Within r²SCAN, orthorhombic BaNb2O6 (space group No. 51) is found to have a ρ of 5.48 g/cm^3, a decomposition energy ΔEd (compound minus competing phases) of 36 meV per atom and a cohesive energy of 6.63 eV/atom. When BaNb2O6 (orthorhombic) is measured, the density is 5.44 g/cm³ (298 K).
tetragonal Sr4SbAsO (space group No. 107) was studied in r2SCAN+rVV10, where its ρ equals 4.62 g/cm^3, its decomposition energy ΔEd (compound minus competing phases) equals -1 meV per atom and its cohesive energy equals 4.22 eV/atom.
Within r²SCAN, tetragonal Nd2Ti2O7 (space group No. 139) is found to have a ρ of 5.62 g/cm^3 and a decomposition energy ΔEd (compound minus competing phases) of 66 meV per atom. When Nd2Ti2O7 (P21/m) is measured, the density is 5850 kg/m³.
Within r2SCAN+U, triclinic K3Cr4F12 (space group No. 1) is found to have a ρ of 3.38 g/cm^3 and a decomposition energy ΔEd (compound minus competing phases) of 33 meV per atom.
Within GGA-PBE, rhombohedral MnTiO3 (space group No. 161) is found to have a ρ of 4.62 g/cm^3, a decomposition energy ΔEd (compound minus competing phases) of 36 meV per atom and a cohesive energy of 6.08 eV/atom. Experiment gives it a density of 4.68 g/cm³ (LiNbO3 structure (MnTiO3-II)).
Within r²SCAN, tetragonal Cs3InSn5 (space group No. 107) is found to have a ρ of 4.15 g/cm^3 and a cohesive energy of 2.56 eV/atom.
NaCrVF6 (space group P42nm) was studied in r²SCAN, where its ρ equals 3.63 g/cm^3, its decomposition energy ΔEd (compound minus competing phases) equals 7 meV per atom and its cohesive energy equals 4.70 eV/atom.
tetragonal YNi4As2 (space group No. 136) was studied in r²SCAN, where its ρ equals 8.10 g/cm^3, its decomposition energy ΔEd (compound minus competing phases) equals 4 meV per atom, its cohesive energy equals 4.71 eV/atom and its DOS(EF) equals 0.73 per eV per atom.
Within r²SCAN, shandite Rh3Sn2S2 (space group No. 166) is found to have a ρ of 8.14 g/cm^3, a cohesive energy of 4.66 eV/atom and a DOS(EF) of 0.53 per eV per atom. When it is measured, the density is 8.243 g/cm³ (trigonal, X-ray density).
trigonal GdBiO3 (space group No. 156) was studied in r²SCAN, where its ρ equals 9.22 g/cm^3 and its cohesive energy equals 5.41 eV/atom.
Within r²SCAN, orthorhombic IrSnAs (space group No. 31) is found to have a ρ of 11.03 g/cm^3, a decomposition energy ΔEd (compound minus competing phases) of 81 meV per atom, a cohesive energy of 4.76 eV/atom and a DOS(EF) of 0.07 per eV per atom.
Within r2SCAN+rVV10, monoclinic CaHgCl4 (space group No. 7) is found to have a ρ of 4.19 g/cm^3, a decomposition energy ΔEd (compound minus competing phases) of 38 meV per atom and a cohesive energy of 3.16 eV/atom.
Within r²SCAN, monoclinic GeO (space group No. 14) is found to have a ρ of 4.45 g/cm^3, a decomposition energy ΔEd (compound minus competing phases) of 126 meV per atom and a cohesive energy of 4.57 eV/atom.
rhombohedral PtTh2Cl2 (space group No. 166) was studied in r2SCAN+rVV10, where its ρ equals 8.48 g/cm^3, its decomposition energy ΔEd (compound minus competing phases) equals 34 meV per atom, its cohesive energy equals 6.06 eV/atom and its DOS(EF) equals 0.43 per eV per atom.
rhombohedral SnF3 (space group No. 148) was studied in r2SCAN+rVV10, where its ρ equals 4.63 g/cm^3 and its cohesive energy equals 4.14 eV/atom.
Within r²SCAN, orthorhombic TiNiP (space group No. 62) is found to have a ρ of 6.19 g/cm^3, a decomposition energy ΔEd (compound minus competing phases) of -111 meV per atom, a cohesive energy of 5.37 eV/atom and a DOS(EF) of 0.62 per eV per atom.
Within r²SCAN, SiHTe (space group R-3) is found to have a ρ of 2.77 g/cm^3 and a cohesive energy of 3.13 eV/atom.
Within r²SCAN, orthorhombic BaSi2As2Te2 (space group No. 66) is found to have a ρ of 4.43 g/cm^3, a decomposition energy ΔEd (compound minus competing phases) of 138 meV per atom and a cohesive energy of 3.66 eV/atom.
Within r2SCAN+U, monoclinic MgV2O2(PO4)2 (space group No. 12) is found to have a ρ of 3.30 g/cm^3.
Within r²SCAN, monoclinic NaFe(SO4)F (space group No. 15) is found to have a ρ of 3.40 g/cm^3, a decomposition energy ΔEd (compound minus competing phases) of 24 meV per atom and a cohesive energy of 4.50 eV/atom.
monoclinic TlCrCl3 (space group No. 15) was studied in r2SCAN+rVV10, where its ρ equals 4.84 g/cm^3, its decomposition energy ΔEd (compound minus competing phases) equals 1 meV per atom and its cohesive energy equals 3.38 eV/atom.
Li7Pt2As3 (space group Imm2) was studied in r²SCAN, where its ρ equals 6.61 g/cm^3, its cohesive energy equals 3.27 eV/atom and its DOS(EF) equals 0.29 per eV per atom.
Within r2SCAN+rVV10, rhombohedral LiTi2AsTe2 (space group No. 166) is found to have a ρ of 5.78 g/cm^3, a decomposition energy ΔEd (compound minus competing phases) of 6 meV per atom, a cohesive energy of 4.27 eV/atom and a DOS(EF) of 0.39 per eV per atom.
tetragonal MnNbO4 (space group No. 119) was studied in r²SCAN, where its ρ equals 5.04 g/cm^3 and its cohesive energy equals 5.84 eV/atom. As measured, MnNbO4 (rutile, P42/mnm) has a density of 5.02 g/cm³ (293 K, pycnometry).
Within GGA-PBE, rhombohedral SrSn2As2 (space group No. 166) is found to have a ρ of 5.49 g/cm^3, a decomposition energy ΔEd (compound minus competing phases) of -45 meV per atom, a cohesive energy of 3.33 eV/atom and a DOS(EF) of 0.03 per eV per atom.
Within r2SCAN+U, Li2CrCl4 (space group Fdd2) is found to have a ρ of 2.31 g/cm^3 and a decomposition energy ΔEd (compound minus competing phases) of 39 meV per atom.
Within r2SCAN+rVV10, orthorhombic Al4GeAs2I2 (space group No. 20) is found to have a ρ of 3.92 g/cm^3, a decomposition energy ΔEd (compound minus competing phases) of 29 meV per atom and a cohesive energy of 3.58 eV/atom.
CsSb4F13 (space group I-4) was studied in r²SCAN, where its ρ equals 4.59 g/cm^3, its decomposition energy ΔEd (compound minus competing phases) equals -6 meV per atom and its cohesive energy equals 3.83 eV/atom.
Within r2SCAN+rVV10, tetragonal Ir2PtBe4 (space group No. 139) is found to have a ρ of 13.91 g/cm^3, a decomposition energy ΔEd (compound minus competing phases) of 8 meV per atom, a cohesive energy of 5.92 eV/atom and a DOS(EF) of 0.24 per eV per atom.
triclinic Li4Fe3VO8 (space group No. 1) was studied in r2SCAN+U, where its ρ equals 3.46 g/cm^3 and its decomposition energy ΔEd (compound minus competing phases) equals 53 meV per atom.
triclinic SnSbSF3 (space group No. 1) was studied in r²SCAN, where its ρ equals 4.37 g/cm^3 and its cohesive energy equals 3.67 eV/atom.
Within r2SCAN+rVV10, rhombohedral LuSI (space group No. 166) is found to have a ρ of 6.23 g/cm^3, a decomposition energy ΔEd (compound minus competing phases) of 56 meV per atom and a cohesive energy of 4.98 eV/atom. In experiments on LuSI (hexagonal), the density is 5.7 g/cm³ (X-ray density).